Computed values

CoBrF [Pmn21] by r²SCAN+rVV10 => crystal density 4.57 g/cc, formation energy ΔEcp relative to the most competing phases 161 meV atom⁻¹, cohesive energy 3.72 eV atom⁻¹
SrO4Br2 [Ccce], on the lattice of SrO4Cl2 by rVV10 => softest optical mode frequency at q = 0 (negative if unstable) 64.56 cm⁻¹
Ni4AlGe [Pmc21] by r²SCAN => optical absorption per unit volume of a small spherical particle in water between 400 and 700 nm 22 μm²/μm³, optical absorption per unit volume of a small spherical particle in water between 700 and 1350 nm 4.6 μm²/μm³
zinc-blende BePo [F-43m] by r²SCAN => index of refraction 2.894
Rb2SrCl4 [Pbam] by r²SCAN+rVV10 => electric field gradient Vzz at Rb -2.63 ×10²¹ V/m², EFG asymmetry parameter η at the Rb site 0.99, magnitude of the Rb quadrupole coupling constant 8.49 MHz, position of the highest-frequency peak in the rubidium NQR spectrum 4.89 MHz, electric field gradient Vzz at Sr 4.46 ×10²¹ V/m², EFG asymmetry parameter η at the Sr site 0.68
amorphous Ta69La31 oxide by r²SCAN+rVV10 (remark: a learned potential made the glass) => mass per unit volume 7.369 g/cc, Young's modulus of elasticity 85.733 GPa, avg. CN of cations 6.318, average distance between bonded atoms 2.172 angstrom, formation energy -3.287 eV atom⁻¹
SbTeSe [C2/m] by HSE06 => calculated energy gap 0.30 eV
C2/m Ga2O3(100) covered by F-43m NbFeSb(100) by r²SCAN+rVV10 with HSE06 band edges => valence-band edge of NbFeSb above that of Ga2O3 3.07 eV, conduction-band edge of NbFeSb above that of Ga2O3 0.155 eV
Ti2V4O9 [P-3c1] by r²SCAN+U => E(VB) − E(VB−1) in the spin channel of the valence-band maximum 0.02 eV
zinc metasilicate [Ibam] by r²SCAN+D3(BJ) => mean high-frequency relative permittivity 2.567, polarization-averaged long-wavelength refractive index 1.602 [expt.: ZnSiO3 (amorphous): refractive index 1.65 (at 589 nm)]
Ba2P6O17 [P21/c] by r²SCAN => hull distance 28 meV atom⁻¹, cohesive energy 5.45 eV atom⁻¹, crystal density 2.68 g/cc
TiSnSe2 [P63/mmc] by r²SCAN => Ti-3d N(EF) per eV per Ti atom 0.96, Sn-5s N(EF) per eV per Sn atom 0.085, Sn-5p N(EF) per eV per Sn atom 0.33, Se-4p N(EF) per eV per Se atom 0.076
FrY3F10 [Fm-3m] by r²SCAN => electric field gradient Vzz at Fr 0.00 ×10²¹ V/m², electric field gradient Vzz at Y 1.53 ×10²¹ V/m², EFG asymmetry parameter η at the Y site 0.00
Cs3SrAs2O6 [P-3m1] by r²SCAN => magnitude of the As quadrupole coupling constant 105 MHz, position of the highest-frequency peak in the arsenic NQR spectrum 52.3 MHz, electric field gradient Vzz at O 10.6 ×10²¹ V/m², EFG asymmetry parameter η at the O site 0.23, magnitude of the O quadrupole coupling constant 6.56 MHz, position of the highest-frequency peak in the oxygen NQR spectrum 1.95 MHz
Y2WCrSi2C [Cm] by r²SCAN => avg. spin mag. moment per Cr (own + induced) 0.67 Bohr magnetons
stillwellite-type PrGeBO5 [P31] by r²SCAN => maximum Pockels coefficient r_max 0.76 pm/V, max. electro-optic FOM (n³r) 4.78 pm/V, max. EO figure of merit n³r/εr (εr parallel to the field) 0.48 pm/V
GdLuO3(001) surface [Pnma], top layer 2 O, then O by r²SCAN => specific surface energy 1.39 J m⁻²
Y2In4O9 [P-3c1] by r²SCAN => volume 13.3 Å³/atom
AgMg2AlSe4 [I-42m] by r²SCAN+rVV10 => B0 56 GPa
Bi4MgO8 [P-1] by r²SCAN => mean longitudinal optical phonon energy 47 meV
Ti3PoCl7 [P3m1] by r²SCAN+U+rVV10 => heat of formation -1.65 eV atom⁻¹
SrCa3Ga2 [Pmc21] by r²SCAN => plasma energy ħω_p 1.67 eV, rms electron group velocity at EF 2.11 ×10⁵ m/s, ρ·λ 41.6 ×10⁻¹⁶ Ω m², lowest Drude plasma frequency 1.12 eV, largest principal value of ωp 2.03 eV, resistivity × MFP along the best axis 28.6 ×10⁻¹⁶ Ω m²
LaSc2Si [Cmcm] by HISS => electronic DOS in a window of about ±0.4 eV centered on the Fermi energy 0.855 states/eV per atom
non-crystalline Te-Sb (37 at.% Sb, balance Te) by r²SCAN+rVV10 (remark: a learned potential made the glass) => average Z*(Sb) 3.60 e, average Z*(Te) -2.09 e
HfSiS/monolayer WSe2 by r²SCAN+rVV10 => rigid work of separation 0.303 J m⁻², sheet-to-surface distance 3.43 angstrom, contact work function 4.70 eV, vacuum level shift on adding the 2D layer 0.0329 eV
Hf7In [Cmmm], at 3 GPa by LDA => electronic DOS in a window of about ±0.2 eV centered on the Fermi energy 1.115 states/eV per atom
ScCo4In [F-43m] by r²SCAN => heat of formation -0.18 eV atom⁻¹
luzonite (Cu3AsS4), As(Cu) defect, site 2a at 0 0 0, in the growth that favours it most by r²SCAN with HSE06 band edges (remark: further charges may be stable) => formation energy with the Fermi level at midgap 2.30 eV
SiH/MoTeS vdW heterojunction by r²SCAN+rVV10 with HSE06 band edges => conduction-band edge of SiH above that of MoTeS 2.11 eV
LaRh2In2 [P4/nmm] by r²SCAN => La-5d N(EF) per eV per La atom 0.60, La-4f N(EF) per eV per La atom 0.075, Rh-4d N(EF) per eV per Rh atom 0.38, In-5s N(EF) per eV per In atom 0.052, In-5p N(EF) per eV per In atom 0.41
Ni3Zn2B [C2/m] by r²SCAN => elastic constant C44 83.4 GPa, elastic constant C55 77.8 GPa, elastic constant C66 75.2 GPa, elastic constant C15 6.6 GPa, elastic constant C25 -22.1 GPa, elastic constant C35 14.5 GPa
Cs3Mg2HgCl9 [P-3m1] by r²SCAN+rVV10 => first-neighbor distance r(Mg–Cl) 2.51 angstrom, first-neighbor distance r(Hg–Cl) 2.66 angstrom, first-neighbor distance r(Cs–Cl) 3.60 angstrom